| formula | symmetry | functional | result |
|---|---|---|---|
| MnFe3 | P4/mmm | r²SCAN | conventional cell volume (4 atoms) 48.56 Å³ |
| CuAu-type NbIr | - | r2SCAN+D3 | conventional cell volume 31.26 Å³; number of formula units Z 1 |
| Nb2N2SO | P-1 | MACE-MPA-0 (machine-learned potential) | conventional cell volume (Z = 2) 152.4 Å³ |
| BeZnSi2As4 | Pc | r²SCAN | conventional cell volume (16 atoms) 322.9 Å³ |
| C12As4N12BrF31 | P1 | HSE06+D3 | conventional cell volume (Z = 1) 847.8 Å³ |
| ordered HgS0.5Se0.5 | R3m | optPBE-vdW | conventional cell volume (hexagonal axes, 12 atoms) 352.1 Å³ |
| BiZr2O2 | I4/mmm | r²SCAN | conventional cell volume 162.9 Å³; number of formula units Z 2 |
| BaPb2C2O6F2 | R-3m | r2SCAN+rVV10 | conventional cell volume (hexagonal axes, Z = 3) 531.7 Å³ |